Crystal  Space group  Method  Unit cell volume [Å³]  Number of atoms in the cell
magnesium sulphide  P6₃/mmc  r2SCAN  84.48  4